DFT results

We ran DFT (r2SCAN) on HfRhSi2 (Pnma) and found that its C_abs/V of a small sphere in water (400–700 nm) is 8.0 μm²/μm³ and its C_abs/V of a small sphere in water (700–1350 nm) is 4.4 μm²/μm³. When La6Co2Ir (P-31m) is calculated with r²SCAN+rVV10, the G-modulus is 7.8 GPa, the tensile modulus is 21.1 GPa, the Poisson's coefficient ν is 0.35, the mass density is 6.64 g/cc and the bulk modulus (K) is 20.6 GPa. We ran SG4 on orthorhombic CuCd5 (Pmmm, #47) (constrained to the Ag5Cu lattice) and found that its density of electronic states g(E) within roughly 0.2 eV on either side of the Fermi level is 0.284 states/eV per atom. We ran DFT (r2SCAN) on rankinite (tricalcium disilicate) and found that its Frohlich constant for electrons is 2.85, its binding energy of the electron polaron is 177 meV, its electron effective mass including polaronic renormalisation is 0.98 m0, its valence-band Fröhlich constant is 7.13 and its effective longitudinal optical phonon frequency is 60 meV. We ran WC on trigonal tin carbide (SnC) (P3m1, #156) (remark: doubtful: it includes the strain energy of another functional's geometry) and found that its E_form is 1.19 eV atom⁻¹. We ran r²SCAN with spin–orbit coupling on orthorhombic FeScC2 (Amm2, #38) and found that its Sc orbital magnetic moment (spin quantization axis along a) is 0.000 μ_B. We ran r²SCAN with HSE06 band edges on a H interstitial in kotoite-type magnesium orthoborate and found that its ε(+/-) − Ev is 4.47 eV and its Ec − ε(+/-) is 2.79 eV. When orthorhombic RbVO6HP (Pbca, #61) is calculated with DFT (r2SCAN), the EFG Vzz (Rb) is 3.06 ×10²¹ V/m², the asymmetry parameter η of the Rb EFG tensor is 0.90, the absolute value of eQV_zz/h at the rubidium nucleus is 9.87 MHz, the highest Rb NQR frequency is 5.56 MHz, the EFG Vzz (V) is -5.97 ×10²¹ V/m² and the asymmetry parameter η of the V EFG tensor is 0.41.